DFT results

Task: estimate the r2SCAN+U result for Ba2EuNpO6 (P-1, No. 2).
Answer: net magnetic moment 0.46 μB per formula unit

Task: estimate the r2SCAN+rVV10 result for MgTeTi (P3m1, No. 156).
Answer: net magnetic moment 0.10 μB per formula unit